Computed values

triclinic CaV4O4(PO4)4 (P-1) by r2SCAN+U shifted to the HSE06 gap -> calculated onset–gap separation (E_onset − E_gap) 0.15 eV, direct-transition absorption onset at α = 10 × 10⁴ cm⁻¹ 1.70 eV, limiting efficiency of a 0.5-micrometre-thick solar cell based on the direct absorption spectrum 25.8 %
SrReF6 (Fm-3m), (001) surface, 13.0 Å film by PBEsol -> surface energy per unit area 0.28 J/m²
chalcopyrite magnesium silicon arsenide by the relaxation of a second structure type (r2SCAN) -> DFT band gap change on transformation to the α-NaFeO2-type structure -1.53 eV, volume change on transformation to the α-NaFeO2-type structure -19.7 %
orthorhombic Mg3RhGa2 (Immm) by PBEsol -> bulk modulus B_0 71 GPa